First-principles data

tetragonal Mg4Na2Cs2As3P (space group I4mm, tetragonal) by vdW-DF-C09 => theoretical electronic band gap 0.79 eV
monoclinic SnBa2Te3 (space group C2/c, monoclinic), +1.5% biaxial strain in the (001) plane, other dimensions held by HSE06 => theoretical electronic band gap 2.35 eV
tetragonal AlScN2 (space group P-4m2, tetragonal), +2% biaxial strain in the (001) plane, other dimensions held by GW (G0W0 from HSE06) => theoretical electronic band gap 3.73 eV
triclinic In2Bi2S5O (space group P1, triclinic) by HSE06 => theoretical electronic band gap 1.97 eV
monoclinic sodium cyanate (space group Cm, monoclinic) by HSE06 => theoretical electronic band gap 6.09 eV
orthorhombic Mg2BO3F (space group Pnma, orthorhombic) by GGA-PBEsol => theoretical electronic band gap 4.51 eV
rhombohedral Sn3Au8Ca (space group R3m, rhombohedral) by HSE06 => theoretical electronic band gap 0.00 eV
hexagonal Nb5C2N3 (space group P-6m2, hexagonal) by HISS => theoretical electronic band gap 0.00 eV